According to r²SCAN+rVV10, hexagonal Gd6NiTe2 in P-62m, hexagonal has a DOS at the Fermi level (SOC included) of 0.63 per eV per atom.

At the r²SCAN+rVV10 level, monoclinic Na2CePaTe4 in P2/m, monoclinic shows a DOS at the Fermi level (SOC included) of 0.40 per eV per atom.

At the r²SCAN level, tetragonal ZrPd9Sn2 in P4/mmm, tetragonal shows a DOS at the Fermi level (SOC included) of 0.21 per eV per atom.

According to r²SCAN+rVV10, CuZr2Te4 in Fd-3m has a DOS at the Fermi level (SOC included) of 0.56 per eV per atom.

At the r²SCAN level, tetragonal Y5Ru2Sn in I4/mcm, tetragonal shows a DOS at the Fermi level (SOC included) of 0.78 per eV per atom.

At the r²SCAN level, Sc3TiTa3N8 in R-3m shows a DOS at the Fermi level (SOC included) of 0.24 per eV per atom and a cohesive energy per atom with spin-orbit coupling (SOC) of 6.89 eV atom⁻¹.

According to r²SCAN, tetragonal CoRuIr6 in P4/mmm, tetragonal has a DOS at the Fermi level (SOC included) of 0.80 per eV per atom and a cohesive energy per atom with spin-orbit coupling (SOC) of 6.16 eV atom⁻¹.

According to r²SCAN, orthorhombic Ca5Au6In in Immm, orthorhombic has a DOS at the Fermi level (SOC included) of 0.43 per eV per atom.

According to r²SCAN+rVV10, hexagonal HfCl3 (hafnium(III) chloride) in P63/mcm, hexagonal has a DOS at the Fermi level (SOC included) of 0.16 per eV per atom and a cohesive energy per atom with spin-orbit coupling (SOC) of 4.57 eV atom⁻¹.

According to r²SCAN+rVV10, orthorhombic CuTa2Se5 in Cmcm, orthorhombic has a DOS at the Fermi level (SOC included) of 0.47 per eV per atom.

At the r²SCAN level, orthorhombic Sr4InBi in Pmmn, orthorhombic shows a DOS at the Fermi level (SOC included) of 0.11 per eV per atom.

At the r²SCAN+rVV10 level, monoclinic MgBi2 in C2/m, monoclinic shows a DOS at the Fermi level (SOC included) of 0.36 per eV per atom.